Simulation summary

formula; space group; theory; remark; result
germanium diarsenide; Pbam; HSE06 + spin-orbit coupling; -; "Seebeck coefficient Sa of the undoped material at 600 K 63 uV/K; Seebeck coefficient Sa of the undoped material at 900 K 70 uV/K; undoped thermopower at 600 K with ∇T along b -501 uV/K; undoped thermopower at 900 K with ∇T along b -321 uV/K; intrinsic Seebeck coefficient along the c axis at 600 K -809 uV/K; intrinsic Seebeck coefficient along the c axis at 900 K -529 uV/K"
diindium pentatelluride; C2/m; r2SCAN + spin-orbit coupling; The undoped crystal's own electrons and holes change the coefficient by 10 μV/K or more up to 10¹⁹ per cm³ at 900 K, and the second set's often at heavier doping and lower temperature too. Those values hang on the gap, and on giving electrons and holes the same relaxation time. r2SCAN usually makes a gap too narrow; "Seebeck coefficient α at 600 K without doping -167 uV/K; Seebeck coefficient α at 900 K without doping -164 uV/K"
ordered Hg₀.₂Cd₀.₈S; R3m; HSE06 + spin-orbit coupling; -; Seebeck coefficient α at 900 K without doping -634 uV/K
KC₃O₄N₃; C2/m; HSE06 + spin-orbit coupling; -; "thermopower S (undoped, best-conducting direction, 900 K) -182 uV/K; thermopower S at 900 K (undoped, direction of second-highest electrical conductivity) 658 uV/K; Seebeck coeff. (intrinsic, 3rd most conductive direction, 900 K) 100 uV/K"
BiInO₂; P6₃/mmc; r2SCAN + spin-orbit coupling; The undoped crystal's own electrons and holes change the coefficient by 10 μV/K or more up to 10²¹ per cm³ at 300 K, up to 10²¹ at 600 K and up to 10²¹ at 900 K, and the second set's often at heavier doping and lower temperature too. Those values, of which some even have their sign reversed, hang on the overlap, and on giving electrons and holes the same relaxation time. r2SCAN can close a real gap; "Seebeck coefficient α at 300 K without doping 0 uV/K; Seebeck coefficient α at 600 K without doping 1 uV/K; Seebeck coefficient α at 900 K without doping 1 uV/K"
LaAuGe; P6₃mc; r2SCAN + spin-orbit coupling; The undoped crystal's own electrons and holes change the coefficient by 10 μV/K or more up to 10²⁰ per cm³ at 300 K, up to 10²⁰ at 600 K and up to 10²¹ at 900 K, and the second set's often at heavier doping and lower temperature too. Those values, of which some even have their sign reversed, hang on the overlap, and on giving electrons and holes the same relaxation time. r2SCAN can close a real gap; "Seebeck coefficient Sa of the undoped material at 300 K -5 uV/K; Seebeck coefficient Sa of the undoped material at 600 K 1 uV/K; Seebeck coefficient Sa of the undoped material at 900 K 9 uV/K; intrinsic Seebeck coefficient along the c axis at 300 K -28 uV/K; intrinsic Seebeck coefficient along the c axis at 600 K -70 uV/K; intrinsic Seebeck coefficient along the c axis at 900 K -105 uV/K"
In₃AsS₃; Cm; HSE06 + spin-orbit coupling; -; "thermopower S (undoped, best-conducting direction, 900 K) -129 uV/K; thermopower S at 900 K (undoped, direction of second-highest electrical conductivity) -712 uV/K; Seebeck coeff. (intrinsic, 3rd most conductive direction, 900 K) -675 uV/K"
lead(II,IV) oxide; P4₂/mbc; r2SCAN + spin-orbit coupling; -; Seebeck coefficient α at 900 K without doping -572 uV/K